r2SCAN+U gives BaVF5 [C2/c] a formation energy of -3.62 eV per atom.
PET-MAD-S 1.6 (machine-learned potential) gives Ca2SnP2 [Cmc21] a formation energy of -0.93 eV per atom.
DFT (PBEsol) gives MgHgSn2Sb4 [I-4] a formation energy of -0.03 eV per atom.
r2SCANh predicts that NaLiS [P4/nmm] has a formation energy of -1.42 eV per atom.
r2SCAN meta-GGA predicts that Sc2IrRuCo4C2 [I4/mmm] has a formation energy of -0.29 eV per atom.
RPBE gives phenakite-type FLiBe a formation energy of -3.04 eV per atom. In the lab, Li2BeF4 (R-3) shows a formation enthalpy of -2272.7 kJ/mol (hexagonal, 298 K).
DFT (PBEsol) gives Ca2ZrPbO6 [R3] a formation energy of -2.59 eV per atom.
r2SCAN+U predicts that Pb(VO)2(PO4)2 [P21/c] has a formation energy of -2.41 eV per atom.
SCAN gives SrCa4CdSe6 [C2/m] (remark: doubtful: it includes the strain energy of another functional's geometry) a formation energy of -1.99 eV per atom.
MS2 gives C40 TaSi2 [P6422] a formation energy of -0.36 eV per atom. Measurements on TaSi2 (P6422) find a formation enthalpy of -27.9 kcal/mol (298 K).
r2SCAN meta-GGA predicts that CmTc2O8 [Fm-3m] has a formation energy of -1.98 eV per atom.
r2SCAN meta-GGA gives Zr3RhAu2Zn3 [P-62m] a formation energy of -0.56 eV per atom.
mBEEF gives PtCuGaCd [F-43m] a formation energy of -0.23 eV per atom.
r2SCAN meta-GGA predicts that CoPt4Fe3 [I4/mmm] (remark: not the ground state) has a formation energy of -0.29 eV per atom.
r2SCAN meta-GGA predicts that CoNi3Mn2 [P3m1] (remark: doubtful: it includes the strain energy of another functional's geometry) has a formation energy of 0.20 eV per atom.
r2SCAN meta-GGA gives Na3RbAg2Bi2 [Pm] a formation energy of -0.34 eV per atom.